First-principles data

We ran r²SCAN+rVV10 on Ac₄Te₅Se (P2₁/m) and found that its conventional cell volume is 733.2 Å³ and its number of formula units Z is 2.